First-principles data

We ran r²SCAN with HSE06 band edges on the point defect N_i in Ga7BN8 (Cm) (remark: further charges may be stable) and found that its zero-phonon line for electron capture in charge state +1 is 2.25 eV, its structural relaxation energy after a defect of charge +1 captures an electron is 0.78 eV, its average vibrational quantum for electron capture by a centre of charge +1 is 88 meV, its lower bound to the Huang-Rhys S factor for electron capture at a centre in charge state +1 is 8.8, its classical ΔEb for nonradiative electron capture at charge +1 is 0.70 eV and its emission peak energy for radiative electron capture in charge state +1 is 1.47 eV.
When ZnCd2Te3 (Cc) is calculated with hybrid DFT (HSE06), the computed band gap is 1.76 eV.
When the platinum–vanadium anti-site defect pair in Cr3Si-type PtV3 (charge: 0) is calculated with DFT (r2SCAN), the energy cost of swapping two nearby atoms is 0.80 eV.
We ran r²SCAN+rVV10 and r²SCAN on Mg3Se2S (Cc) and found that its electron Fröhlich parameter αe is 0.749, its polaron binding energy E_pol (electron) is 35 meV, its electron polaron effective mass is 0.26 m0, its Fröhlich coupling constant α for holes is 2.11, its h⁺ polaron binding energy is 100 meV and its average LO phonon energy is 46 meV.